Simulation summary

We ran r2SCAN meta-GGA on AlSnSbO6 (P-31c) (at 300 K) and found that its frequency below which heat is carried (50%) is 88 cm-1 and its frequency below which heat is carried (90%) is 229 cm-1.